[r2SCAN+U] CaMn₂SnO₆ (space group P2₁), temperature: 300 (remark: without scattering by spins): phonon thermal conductivity κph in the direction where it is highest, from the Boltzmann equation with r2SCAN+U at 300 K = 4.24 W m-1 K-1, κl,avg (300 K, isotopically pure, BTE, r²SCAN+U) = 4.10 W m-1 K-1, r2SCAN+U phonon thermal conductivity in the a direction at 300 K from Boltzmann transport theory = 4.15 W m-1 K-1, κ_lat,b (300 K, BTE, r²SCAN+U) = 4.10 W m-1 K-1, κL along c at 300 K (r2SCAN+U, phonon BTE) = 4.03 W m-1 K-1